crystal, space group, theory, result
D022 TaAl3, I4/mmm, vdW-DF2, cell volume 131.6 Å³; number of formula units Z 2
Sc2GeAt2, No. 166, rev-vdW-DF2, "cell volume (hexagonal axes, 15 atoms) 441.8 Å³; volume per atom 29.46 Å³"
KCd2BS4, No. 121, r2SCAN+rVV10, cell volume 336.2 Å³; number of formula units Z 2
Ba3SrAu, Pm-3m, r2SCAN meta-GGA, cell volume (Z = 1) 277.5 Å³
ordered GaP0.5Sb0.5, No. 115, DFT (PBEsol), cell volume (4 atoms) 96.26 Å³
Mo3VS2Te6, No. 25, rev-vdW-DF2, cell volume (12 atoms) 284.4 Å³
Si2GeSn, P3m1, DFT (PBE), cell volume 100.9 Å³; number of atoms in the cell 4
LaNi4Si, No. 65, SG4, cell volume 166.5 Å³; number of formula units Z 2; volume per atom 13.87 Å³
tetragonal palladium oxide, No. 131, LAK, cell volume (4 atoms) 52.98 Å³
Zr3Ir2RhIn3, No. 189, r2SCAN+SOC, cell volume 169.1 Å³; number of formula units Z 1
AgGeN, No. 186, DFT (PBEsol), cell volume 82.86 Å³; number of atoms in the cell 6
HfSnO4, No. 65, DFT (PBEsol), cell volume (Z = 2) 148.3 Å³; volume per atom 12.36 Å³